Simulation summary

Crystal, Space group, Case, Functional, Remark, Result
monoclinic Ba₂Pd₃Al₉, No. 15, -, r2SCAN, -, E above hull 79 meV atom⁻¹; cohesive energy (E_coh) 3.99 eV per atom; total DOS at the Fermi energy 0.22 per eV per atom; bare electronic specific heat coefficient γ 7.4 mJ/(mol K²); calculated density 5.20 g/cm3
tetragonal SrLaSe₂, No. 123, -, r2SCAN+rVV10, -, E above hull 38 meV atom⁻¹; cohesive energy (E_coh) 5.19 eV per atom; total DOS at the Fermi energy 0.36 per eV per atom; bare electronic specific heat coefficient γ 3.40 mJ/(mol K²); calculated density 5.52 g/cm3
rhombohedral LiIrF₆, No. 148, -, r2SCAN, -, 50 K vibrational entropy 22.4 J/(mol K); 100 K vibrational entropy 61.6 J/(mol K); 200 K vibrational entropy 137.6 J/(mol K); 298 K vibrational entropy 196.8 J/(mol K); 600 K vibrational entropy 320.8 J/(mol K); 1000 K vibrational entropy 419.2 J/(mol K)
Mg2Sc2Co, I4/mmm, -, PBEsol+DMFT, -, γ 14.175 mJ/(mol K²)
tetragonal CrNi₆Al, No. 123, -, PBEsol+DMFT, -, γ 52.880 mJ/(mol K²)
FeSn with 4/12 of the Sn sublattice occupied by Zn, -, -, r2SCAN, -, relative volume of formation -1.85 %; ΔH_f 0.0361 eV/atom; signed distance to the convex hull of competing phases (negative if stable) 0.037 eV/atom
tetragonal Ba₂RhN₂, No. 139, -, r2SCAN, -, E above hull 101 meV atom⁻¹; cohesive energy (E_coh) 4.35 eV per atom; total DOS at the Fermi energy 0.68 per eV per atom; bare electronic specific heat coefficient γ 7.95 mJ/(mol K²); calculated density 6.01 g/cm3
tetragonal rubidium tetraperoxoniobate (Rb3Nb(O2)4), No. 121, -, r2SCAN, -, 50 K vibrational entropy 53 J/(mol K); 100 K vibrational entropy 130 J/(mol K); 200 K vibrational entropy 248 J/(mol K); 298 K vibrational entropy 337 J/(mol K); 600 K vibrational entropy 520 J/(mol K); 1000 K vibrational entropy 666 J/(mol K)
CaAs, P63/mmc, -, r2SCAN+rVV10, -, cohesive energy (E_coh) 3.90 eV per atom; total DOS at the Fermi energy 0.23 per eV per atom; bare electronic specific heat coefficient γ 1.08 mJ/(mol K²); calculated density 3.71 g/cm3
tetragonal La₂FeIn, No. 123, -, PBEsol+DMFT, -, γ 18.148 mJ/(mol K²)
monoclinic V₂WMoC₃, No. 8, -, r2SCAN, -, E above hull 95 meV atom⁻¹; cohesive energy (E_coh) 6.86 eV per atom; total DOS at the Fermi energy 0.50 per eV per atom; bare electronic specific heat coefficient γ 8.26 mJ/(mol K²); calculated density 9.39 g/cm3; E_form (SOC) -0.315 eV per atom
Ti₄IrCu, -, "thin film exposing the (110) face, thickness t ≈ 8 Å", PBEsol+DMFT, -, γ 16.620 mJ/(mol K²)
monoclinic Hf₂Fe₂Ge₂C, No. 12, -, r2SCAN, -, E above hull 129 meV atom⁻¹; cohesive energy (E_coh) 5.78 eV per atom; total DOS at the Fermi energy 0.27 per eV per atom; bare electronic specific heat coefficient γ 4.34 mJ/(mol K²); calculated density 10.3 g/cm3; E_form (SOC) -0.436 eV per atom
tetragonal CsAgBr₂, No. 129, -, r2SCAN+rVV10, -, C_v(50 K) 69.6 J/(mol K); C_v(100 K) 89.2 J/(mol K); C_v(200 K) 96.8 J/(mol K); C_v(298 K) 98.4 J/(mol K); C_v(600 K) 99.6 J/(mol K); C_v(1000 K) 99.6 J/(mol K)
amorphous Hf48Y25La18Al9 oxide, -, -, r2SCAN+rVV10, a learned potential made the glass, vibrational entropy at 300 K 2.55 k_B per atom; ZPVE 64.1 meV atom⁻¹
hexagonal Y₃Pt₂AuZn₃, No. 189, -, r2SCAN, -, E above hull 7 meV atom⁻¹; cohesive energy (E_coh) 4.44 eV per atom; total DOS at the Fermi energy 0.65 per eV per atom; bare electronic specific heat coefficient γ 13.77 mJ/(mol K²); calculated density 9.79 g/cm3; E_form (SOC) -0.933 eV per atom
Sc4SnGe2, I-42d, -, r2SCAN, -, E above hull 29 meV atom⁻¹; cohesive energy (E_coh) 4.71 eV per atom; total DOS at the Fermi energy 0.16 per eV per atom; bare electronic specific heat coefficient γ 2.59 mJ/(mol K²); calculated density 4.93 g/cm3; E_form (SOC) -0.837 eV per atom
trigonal BaPdV₂O₈, No. 147, -, r2SCAN, -, C_v(50 K) 43 J/(mol K); C_v(100 K) 101 J/(mol K); C_v(200 K) 176 J/(mol K); C_v(298 K) 218 J/(mol K); C_v(600 K) 271 J/(mol K); C_v(1000 K) 288 J/(mol K)
Ag2CdSnTe4, I-4, -, "r2SCAN+rVV10, harmonic", -, "ω_upper/ω_lower of the lowest phonon gap (r2SCAN, 1 if none) 1.06; zero-point energy (ZPE) calculated with r2SCAN 18.7 meV atom⁻¹; vib. entropy (298 K, r2SCAN) 387.2 J/(mol K)"
tetragonal MgHgZn₂S₄, No. 121, -, r2SCAN, -, C_v(50 K) 54.4 J/(mol K); C_v(100 K) 105.6 J/(mol K); C_v(200 K) 162.4 J/(mol K); C_v(298 K) 180.8 J/(mol K); C_v(600 K) 194.4 J/(mol K); C_v(1000 K) 197.6 J/(mol K)
monoclinic Pd₃Bi₂Sb₂, No. 12, -, r2SCAN, -, E above hull 70 meV atom⁻¹; cohesive energy (E_coh) 3.40 eV per atom; total DOS at the Fermi energy 0.43 per eV per atom; bare electronic specific heat coefficient γ 7.14 mJ/(mol K²); calculated density 10.12 g/cm3; E_form (SOC) -0.244 eV per atom
rhombohedral V₂IrC, No. 160, -, PBEsol+DMFT, -, γ 6.284 mJ/(mol K²)
orthorhombic InAlPBi, No. 17, -, r2SCAN, -, wavenumber of the lowest-lying optical phonon at the Brillouin zone centre (negative if imaginary) 37.21 cm⁻¹; mean coefficient of linear thermal expansion at T = 300 K 5.023 10⁻⁶/K; mode-averaged Grüneisen parameter at T = 300 K 0.618; constant-pressure heat capacity at 300 K 92.08 J/(mol K); entropy at 298.15 K 141.80 J/(mol K)
tetragonal Tm₂Pd₂Pb, No. 127, -, r2SCAN, 4f levels left out, E above hull 0.0 meV atom⁻¹; total DOS at the Fermi energy 0.53 per eV per atom; bare electronic specific heat coefficient γ 6.20 mJ/(mol K²); calculated density 11.74 g/cm3; E_form (SOC) -0.923 eV per atom